Simulation summary

At the r²SCAN+rVV10 level, a-Ge40Sb26Se20Te14 (remark: a learned potential made the glass; this method failed its lab check; its conductivities tend to be low) shows an AF thermal conductivity at 600 K of 0.172 W/mK.
According to hybrid DFT (HSE06), a fluorine dopant on an oxygen site (FO) in clinopyroxene CaMgSi2O6 (8f (0.14, 0.25, 0.68)) has a (−1/+1) transition level above the valence band of 5.67 eV and a (−1/+1) transition level below the conduction band of 1.34 eV.
At the r²SCAN+rVV10 level, monolayer InSe in contact with Ag (100) shows an unrelaxed interfacial cleavage energy of 0.590 J m-2, an out-of-plane spacing between the 2D layer and the electrode of 2.624 angstrom, a WF of the contact of 4.307 eV and a change in vacuum level upon adsorption of the 2D material of -0.073 eV.
At the r²SCAN+U level, rhombohedral MgWF6 (R-3) shows a magnetic Curie temperature of 1.3 K, a mean-field estimate of the ordering temperature of 1.7 K, an asymptotic Curie temperature of 1.7 K, an energy span of the magnon dispersion of 0.68 meV, a spin-wave stiffness constant D of 1.9 meV Å² and an exchange stiffness parameter of 0.01 pJ/m.
At the r²SCAN + spin-orbit coupling level, orthorhombic ScNbCo2Bi2 (Pmn21) (remark: The undoped crystal's own electrons and holes change the coefficient by 10 μV/K or more up to 10¹⁹ per cm³ at 900 K, and the second set's often at heavier doping and lower temperature too. Those values hang on the gap, and on giving electrons and holes the same relaxation time. HSE06 gives these bands a gap of 1.01 eV) shows an undoped electrical conductivity over relaxation time at 600 K of 0.0026 ×10¹⁸ per Ω m s and an undoped electrical conductivity over relaxation time at 900 K of 0.070 ×10¹⁸ per Ω m s.
At the DFT (r2SCAN) level, rhombohedral KZn2BO3Br2 (R32) shows an electron effective mass of 0.44 m₀.
According to hybrid DFT (HSE06), a sulfur dopant on a nitrogen site (SN) in orthorhombic YSi3N5 (P212121) (position 4a, x/a = 0.18, y/b = 0.7, z/c = 0.7) has a (−1/+1) transition level above the valence band of 3.95 eV and a (−1/+1) transition level below the conduction band of 1.19 eV.
According to DFT (r2SCAN), triclinic La2CrO2Se2 (P-1) has a La phonon band center of 124 cm-1, a Cr phonon band center of 183 cm-1, an O phonon band center of 390 cm-1 and a Se phonon band center of 119 cm-1.
At the DFT (r2SCAN) level, monoclinic K2Na3P3O10 (C2/c) shows a B/G of 1.68, a speed of sound (longitudinal) of 5.39 km s⁻¹, a vt of 3.10 km s⁻¹, an average sound velocity of 3.45 km s⁻¹, a Debye temperature (ΘD) of 425 K and a minimum lattice thermal conductivity κ_min of 1.1 W/mK.
According to DFT (r2SCAN), CaYPtZn (Amm2) has a spectral reflectance R(λ) at 450 nm of 50 %, a spectral reflectance R(λ) at 550 nm of 60 %, a spectral reflectance R(λ) at 633 nm of 65 % and a spectral reflectance R(λ) at 650 nm of 65 %.
At the DFT (r2SCAN) level, monoclinic Rb2NpF7 (C2/c) shows an E_above_hull of 0.0 meV/atom, a cohesive energy Ec of 4.67 eV/atom, a density ρ of 5.53 g/cm3 and a spin-orbit-corrected formation energy per atom of -3.481 eV/atom.
At the r²SCAN+rVV10 level, trigonal La2GdSb3 (P-3m1) shows a cell volume per atom of 33.3 Å³ per atom.
At the DFT (r2SCAN) level, trigonal Zr8Sn4CN3 (P-3m1) shows a volume-normalized absorption cross section of a small nanosphere in water (400–700 nm) of 15 μm²/μm³ and a volume-normalized absorption cross section of a small nanosphere in water (700–1350 nm) of 6.4 μm²/μm³.
According to DFT (r2SCAN), rhombohedral La6Mg2FeCo (R3m) has an interband imaginary permittivity ε″ at 0.5 eV of 76, an interband imaginary permittivity ε″ at 0.75 eV of 48, an interband imaginary permittivity ε″ at 1 eV of 36, an interband imaginary permittivity ε″ at 1.25 eV of 23, an interband imaginary permittivity ε″ at 1.5 eV of 17 and an interband imaginary permittivity ε″ at 2 eV of 16.
At the DFT (r2SCAN) level, triclinic Zn3In2O6 (P1) shows a modulus of hydrostatic compression of 144 GPa.
According to DFT (r2SCAN), La2Pt4Zn3In (P-4m2) has a Fermi-level density of states g(EF) in the presence of SOC of 0.50 per eV per atom.